B2 TiCo, (110) face by r2SCAN meta-GGA (remark: on (110), nearest to Co and Ti) => Ea(H2O* dissociation, r2SCAN) 0.30 eV, energy of dissociatively adsorbed H2O with adjacent fragments, using the r²SCAN functional -2.98 eV, r²SCAN transition state energy for dissociative chemisorption of H2O -0.576 eV